With r²SCAN+rVV10, we obtain for monoclinic CuO2C2N2 (space group C2/m) (remark: the magnetic order is undecided) a total magnetic moment per formula unit of 1.00 μB.